DFT results

ScMn2Ga5 (I4/mmm), NM calculation | rev-vdW-DF2 (remark: doubtful: it includes the strain energy of another functional's geometry) | energy relative to the ferromagnetic start 453.4 meV per Mn atom